{"formula": "UO2F2", "sg": "R-3m", "xc": "r²SCAN", "cell volume (hexagonal axes) [Å³]": 249.6, "number of atoms in the cell": 15, "volume per atom [Å³]": 16.64}
{"formula": "NbN", "sg": "P-62m, No. 189", "xc": "r²SCAN", "cell volume (6 atoms) [Å³]": 68.76}
{"formula": "CuPtCo3", "sg": "R3m, No. 160", "xc": "EAM (force field)", "cell volume (hexagonal axes) [Å³]": 181.2, "number of atoms in the cell": 15}
{"formula": "HgRuNdSi", "sg": "P4/nmm, No. 129", "xc": "r²SCAN", "cell volume (Z = 2) [Å³]": 176.2}
{"formula": "MgLi2B4", "sg": "R-3m, No. 166", "xc": "r²SCAN", "cell volume (hexagonal axes) [Å³]": 231.0, "number of formula units Z": 3}
{"formula": "Fe4YB", "sg": "P6/mmm, No. 191", "xc": "r²SCAN", "cell volume (12 atoms) [Å³]": 157.4, "volume per atom [Å³]": 13.12}
{"formula": "TaTiSiC3", "sg": "P3m1", "xc": "r²SCAN", "cell volume (6 atoms) [Å³]": 75.46}
{"formula": "Bi2CN2O2", "sg": "P-3m1, No. 164", "xc": "MACE-MPA-0 (machine-learned potential)", "cell volume (Z = 1) [Å³]": 111.2}
{"formula": "V5Mn4Ru", "sg": "P4/mmm", "xc": "r²SCAN", "cell volume [Å³]": 132.9, "number of atoms in the cell": 10}
{"formula": "Co3Fe3Hf2B4", "sg": "P6/mmm, No. 191", "xc": "r²SCAN", "cell volume [Å³]": 123.6, "number of formula units Z": 1}
{"formula": "GaInO3", "sg": "R3c, No. 161", "xc": "MACE-MPA-0+D3(BJ) (machine-learned potential)", "cell volume (hexagonal axes) [Å³]": 336.5, "number of formula units Z": 6}
{"formula": "AlLi3N2", "sg": "Ibam, No. 72", "xc": "r²SCAN", "cell volume [Å³]": 221.8, "number of atoms in the cell": 24, "volume per atom [Å³]": 9.240}
{"formula": "Hg2CuBr5", "sg": "Cm, No. 8", "xc": "r2SCAN+rVV10", "cell volume [Å³]": 456.8, "number of atoms in the cell": 16}
{"formula": "SnPr2S5", "sg": "Pbam, No. 55", "xc": "r²SCAN", "cell volume [Å³]": 358.7, "number of formula units Z": 2}
{"formula": "PtPd3Ni4", "sg": "I4/mmm", "xc": "SevenNet-l3i5 (machine-learned potential)", "cell volume [Å³]": 214.0, "number of formula units Z": 2}
{"formula": "Mn3TeO6", "sg": "R-3, No. 148", "xc": "HSE06", "cell volume (hexagonal axes) [Å³]": 726.0, "number of atoms in the cell": 60}
{"formula": "Co5FeB2", "sg": "P21, No. 4", "xc": "PBEsol", "cell volume [Å³]": 145.1, "number of formula units Z": 2, "volume per atom [Å³]": 9.068}
{"formula": "LaLiAs2", "sg": "P4/nmm, No. 129", "xc": "PBE", "cell volume (8 atoms) [Å³]": 176.5}
{"formula": "ordered Al0.75Ga0.25As", "sg": "P-43m, No. 215", "xc": "PBE+D3(BJ)", "cell volume (8 atoms) [Å³]": 185.6}
{"formula": "LaCl", "sg": "C2/m", "xc": "r2SCAN+D3(BJ)", "cell volume (Z = 4) [Å³]": 256.4}
{"formula": "NpMnCuS4", "sg": "Imma, No. 74", "xc": "r²SCAN", "cell volume (Z = 4) [Å³]": 576.0}
{"formula": "Al6CuBa", "sg": "P4/mmm, No. 123", "xc": "r²SCAN", "cell volume [Å³]": 163.0, "number of formula units Z": 1}
{"formula": "Sc2MgSe4", "sg": "Pmma, No. 51", "xc": "r²SCAN", "cell volume [Å³]": 335.7, "number of atoms in the cell": 14}
{"formula": "NaCuHfS3", "sg": "Cmcm", "xc": "r²SCAN", "cell volume [Å³]": 460.8, "number of formula units Z": 4}
{"formula": "SnGe2SiO8", "sg": "Cmmm, No. 65", "xc": "rigid-ion Morse (force field)", "cell volume [Å³]": 233.9, "number of formula units Z": 2}
{"formula": "Ga15SbN16", "sg": "Im-3m, No. 229", "xc": "r2SCANh", "cell volume (64 atoms) [Å³]": 620.2}
{"formula": "C2BiO3", "sg": "C2/m, No. 12", "xc": "HSE06+D3", "cell volume [Å³]": 343.0, "number of formula units Z": 4}
{"formula": "Rb2Se", "sg": "Fdd2, No. 43", "xc": "r²SCAN", "cell volume (Z = 8) [Å³]": 990.5}
{"formula": "NiVHf2", "sg": "P4/mmm, No. 123", "xc": "r²SCAN", "cell volume (4 atoms) [Å³]": 68.48, "volume per atom [Å³]": 17.12}
{"formula": "Y5Te", "sg": "P4/mmm, No. 123", "xc": "r²SCAN", "cell volume (Z = 1) [Å³]": 186.3}
{"formula": "VZrGe", "sg": "I4/mmm, No. 139", "xc": "HSE06", "cell volume [Å³]": 200.3, "number of atoms in the cell": 12}
{"formula": "PCl5", "sg": "P63/mmc, No. 194", "xc": "r2SCAN+D4", "cell volume [Å³]": 320.3, "number of formula units Z": 2}